Nb$_{12}$Sn$_3$Te (space group Pmmm, #47) by r²SCAN => states at the Fermi level 1.05 per eV per atom
CrOF (space group Cmcm) by r²SCAN+U+rVV10 (remark: elastically unstable) => elastic constant (C11) 327 GPa, elastic constant (C12) 7.7 GPa, elastic constant (C13) 37.5 GPa, elastic constant (C22) 38.1 GPa, elastic constant (C23) 27.3 GPa, elastic constant (C33) 276 GPa
BiCu$_4$Sn$_3$ (space group Pmm2, #25) by MACE-MPA-0 (machine-learned potential) => bulk modulus 66 GPa
K$_6$Na$_2$MnW$_6$O$_{24}$·12H$_2$O (space group R-3m, #166) by r²SCAN+U => effective density of valence states at 300 K 2.1e+20 per cm³, distance to the next valence band of its spin 0.14 eV, distance to the valence top of the other spin 0.08 eV
AuPtSc (space group I4mm, #107), Ti substitutional on Sc (Ti$_{Sc}$), dopant: Ti, 20% by DFT-LDA => density of states within about 0.4 eV of the Fermi level 0.474 states/eV per atom
Ag$_9$Ca$_2$Y (space group R-3m, #166) by r²SCAN => states at the Fermi level per eV per atom of its element (Ca 3d) 0.53, states at the Fermi level per eV per atom of its element (Y 4d) 1.31, states at the Fermi level per eV per atom of its element (Ag 4d) 0.051
GaMgSc (space group F-43m, #216), (110) surface, 6.8 Å slab by r²SCAN => work function 3.9 eV
Si$_{11}$Sn (space group P3m1, #156) by r²SCAN => formation energy 0.1 eV/atom
Cd$_4$S$_3$Se (space group R3m, #160), Li substitutional on Cd (Li$_{Cd}$), at (0, 0, 0.75) on Wyckoff site 3a, growth optimized to form this defect by r²SCAN+rVV10 with HSE06 band edges => formation energy with Fermi level in mid gap 0.34 eV
KNa2Ag2Br5 (space group C2/m) by r²SCAN+rVV10 => energy above hull 26 meV/atom, cohesive energy 2.96 eV/atom, density 4.42 g/cm³
F$_5$H$_9$N$_3$Ta (space group P2$_1$/c, #14) by r²SCAN+rVV10 => electrons per atom (filled shells, Ta 5d) 2.1, band centre from the valence band top (filled shells, Ta 5d) -3.48 eV, electrons per atom (filled shells, N 2p) 4.3, band centre from the valence band top (filled shells, N 2p) -3.75 eV, electrons per atom (filled shells, H 1s) 0.4, band centre from the valence band top (filled shells, H 1s) -5.08 eV
CeK$_2$Np$_2$S$_6$ (space group C2/m, #12) by r²SCAN+rVV10 => nearest neighbours (Ce–S) 2.77 Å, nearest neighbours (Np–S) 2.77 Å, nearest neighbours (K–S) 3.22 Å